First-principles data

compound	space group	functional	result
K2HgSn	Cmcm	r²SCAN	mean Bader effective charge Q_B of K 0.74 e; mean Bader effective charge Q_B of Hg -0.60 e; mean Bader effective charge Q_B of Sn -0.88 e
KSr2TaO5	Immm	r²SCAN	mean Bader effective charge Q_B of K 0.85 e; mean Bader effective charge Q_B of Sr 1.58 e; mean Bader effective charge Q_B of Ta 2.97 e; mean Bader effective charge Q_B of O -1.40 e
AgSnTe2	R-3m	r²SCAN+rVV10	mean Bader effective charge Q_B of Ag 0.20 e; mean Bader effective charge Q_B of Sn 0.74 e; mean Bader effective charge Q_B of Te -0.47 e
BaNi9P5	P63/mmc	r²SCAN	mean Bader effective charge Q_B of Ba 1.33 e; mean Bader effective charge Q_B of Ni 0.09 e; mean Bader effective charge Q_B of P -0.43 e
TiSb3(PO4)6	R3	r²SCAN+U	mean Bader effective charge Q_B of Ti 2.53 e; mean Bader effective charge Q_B of Sb 3.10 e; mean Bader effective charge Q_B of P 3.91 e; mean Bader effective charge Q_B of O -1.47 e
Co4NiIn5	P4/mmm	r²SCAN	mean Bader effective charge Q_B of Co -0.29 e; mean Bader effective charge Q_B of Ni -0.36 e; mean Bader effective charge Q_B of In 0.30 e
La3RhZn	Fmmm	r²SCAN	mean Bader effective charge Q_B of La 0.97 e; mean Bader effective charge Q_B of Rh -1.69 e; mean Bader effective charge Q_B of Zn -1.22 e
BaSr3Pt	Pmn21	r²SCAN+rVV10	mean Bader effective charge Q_B of Ba 0.71 e; mean Bader effective charge Q_B of Sr 0.64 e; mean Bader effective charge Q_B of Pt -2.61 e
SrCa	P4/nmm	r²SCAN	mean Bader effective charge Q_B of Sr 0.45 e
Fr2VSe3	Cmcm	r²SCAN+rVV10	mean Bader effective charge Q_B of Fr 0.80 e; mean Bader effective charge Q_B of V 1.44 e; mean Bader effective charge Q_B of Se -1.01 e
Ba8IrIn2	C2/m	r²SCAN	mean Bader effective charge Q_B of Ba 0.85 e; mean Bader effective charge Q_B of Ir -2.46 e; mean Bader effective charge Q_B of In -2.17 e
V6PdGe	Pm-3	r²SCAN	mean Bader effective charge Q_B of V 0.54 e; mean Bader effective charge Q_B of Pd -1.82 e; mean Bader effective charge Q_B of Ge -1.43 e
Mg3Au2Bi	P4/mmm	r²SCAN	mean Bader effective charge Q_B of Mg 1.58 e; mean Bader effective charge Q_B of Au -1.89 e; mean Bader effective charge Q_B of Bi -0.96 e
AgHg2Br5	Cm	r²SCAN+rVV10	mean Bader effective charge Q_B of Ag 0.54 e; mean Bader effective charge Q_B of Hg 0.74 e; mean Bader effective charge Q_B of Br -0.40 e
GdOsB4	Pbam	r²SCAN	mean Bader effective charge Q_B of Gd 1.66 e; mean Bader effective charge Q_B of Os -0.04 e; mean Bader effective charge Q_B of B -0.41 e
Ba2Ag2Ga	C2/m	r²SCAN	mean Bader effective charge Q_B of Ba 1.18 e; mean Bader effective charge Q_B of Ag -0.87 e; mean Bader effective charge Q_B of Ga -0.61 e
Rb3AcSb2O6	P-3m1	r²SCAN	mean Bader effective charge Q_B of Rb 0.84 e; mean Bader effective charge Q_B of Ac 2.32 e; mean Bader effective charge Q_B of Sb 1.71 e; mean Bader effective charge Q_B of O -1.37 e
AgMn2Se4	Fd-3m	r²SCAN	mean Bader effective charge Q_B of Ag 0.35 e; mean Bader effective charge Q_B of Mn 1.19 e; mean Bader effective charge Q_B of Se -0.68 e
La2NiIr	Amm2	r²SCAN	mean Bader effective charge Q_B of La 1.29 e; mean Bader effective charge Q_B of Ni -0.94 e; mean Bader effective charge Q_B of Ir -1.65 e
Hf2PS	R3m	r²SCAN	mean Bader effective charge Q_B of Hf 1.66 e; mean Bader effective charge Q_B of P -1.86 e; mean Bader effective charge Q_B of S -1.47 e
YMg11	I41/amd	r²SCAN	mean Bader effective charge Q_B of Y 1.40 e
Ce2PaS6	Immm	r²SCAN	mean Bader effective charge Q_B of Ce 1.97 e; mean Bader effective charge Q_B of Pa 2.38 e; mean Bader effective charge Q_B of S -1.06 e
Ce2NiGa12	P4/nbm	r²SCAN	mean Bader effective charge Q_B of Ce 1.38 e; mean Bader effective charge Q_B of Ni -0.58 e; mean Bader effective charge Q_B of Ga -0.18 e
Zr5Ge2	C2/c	r²SCAN	mean Bader effective charge Q_B of Zr 0.82 e; mean Bader effective charge Q_B of Ge -2.05 e
YbNi2Ge2	I4/mmm	r²SCAN	mean Bader effective charge Q_B of Yb 1.48 e; mean Bader effective charge Q_B of Ni -0.31 e; mean Bader effective charge Q_B of Ge -0.43 e
Cu2MgV2O8	P21/c	r²SCAN+U	mean Bader effective charge Q_B of Cu 1.28 e; mean Bader effective charge Q_B of Mg 1.77 e; mean Bader effective charge Q_B of V 2.30 e; mean Bader effective charge Q_B of O -1.12 e
MgMnRhCu	I-4m2	r²SCAN	mean Bader effective charge Q_B of Mg 1.58 e; mean Bader effective charge Q_B of Mn 0.53 e; mean Bader effective charge Q_B of Rh -1.51 e; mean Bader effective charge Q_B of Cu -0.60 e
MgPuS2	P-3m1	r²SCAN	mean Bader effective charge Q_B of Mg 1.71 e; mean Bader effective charge Q_B of Pu 1.43 e; mean Bader effective charge Q_B of S -1.57 e
Y3MnGa12	P4/mmm	r²SCAN	mean Bader effective charge Q_B of Y 1.48 e; mean Bader effective charge Q_B of Mn 0.51 e; mean Bader effective charge Q_B of Ga -0.41 e
olivine iron(III) phosphate	-	r²SCAN+U	mean Bader effective charge Q_B of Fe 2.03 e; mean Bader effective charge Q_B of P 3.88 e; mean Bader effective charge Q_B of O -1.48 e
RbPdRu2O8	C2/m	r²SCAN	mean Bader effective charge Q_B of Rb 0.91 e; mean Bader effective charge Q_B of Pd 1.30 e; mean Bader effective charge Q_B of Ru 2.13 e; mean Bader effective charge Q_B of O -0.81 e
Zr3NbBi	C2/m	r²SCAN	mean Bader effective charge Q_B of Zr 0.69 e; mean Bader effective charge Q_B of Nb -0.80 e; mean Bader effective charge Q_B of Bi -1.28 e